orthorhombic Ti4NiC2 (space group Cmcm, #63); r2SCAN meta-GGA; unit cell volume (28 atoms): 346.1 Å³; volume per atom: 12.36 Å³
orthorhombic TaWMo (space group Fmm2, #42); r2SCAN meta-GGA; unit cell volume (Z = 4): 196.6 Å³
Cd5SeS4 (space group Cmc21); r2SCAN meta-GGA; unit cell volume: 1042 Å³; number of formula units Z: 4
rhombohedral Li2Sc3AsS4 (space group R-3m, #166); r2SCAN meta-GGA; unit cell volume (hexagonal axes, 30 atoms): 555.9 Å³
orthorhombic FePtPdNi (space group Pmm2, #25); DFT (PBEsol); unit cell volume (12 atoms): 156.8 Å³; volume per atom: 13.07 Å³
tetragonal V4CrSi3 (space group I4/mcm, #140); r2SCAN meta-GGA; unit cell volume (Z = 4): 405.8 Å³; volume per atom: 12.68 Å³
ZrPdZn (space group P63/mmc); r2SCAN meta-GGA; unit cell volume (6 atoms): 99.72 Å³
orthorhombic RbScGaF7 (space group Immm, #71); DFT (PBEsol); unit cell volume: 536.6 Å³; number of atoms in the cell: 40; volume per atom: 13.41 Å³
rhombohedral ReSTe (space group R3m, #160); r2SCAN+rVV10+SOC; unit cell volume (hexagonal axes, 9 atoms): 189.8 Å³
hexagonal boron arsenide (BAs) (space group P63/mmc, #194); DFT (PBE); unit cell volume (Z = 2): 50.22 Å³; volume per atom: 12.56 Å³
VCo8Ni3Ga4 (space group R-3m); DFT (PBE); unit cell volume (hexagonal axes, 48 atoms): 556.3 Å³; volume per atom: 11.59 Å³
monoclinic CaFeRuO4 (space group P21/c, #14); r2SCAN+U; unit cell volume (56 atoms): 607.6 Å³
LaYSb2 (space group P4/mmm); revTPSS; unit cell volume: 127.4 Å³; number of atoms in the cell: 4; volume per atom: 31.85 Å³
CuAu-type InGaAs2; DFT (PBE); unit cell volume (4 atoms): 106.4 Å³
HZO (HfZrO4) (space group Pc, #7); MACE-MPA-0+D3(BJ) (machine-learned potential); unit cell volume (12 atoms): 136.2 Å³
cubic titanium tetrabromide; HSEsol; unit cell volume: 1520 Å³; number of formula units Z: 8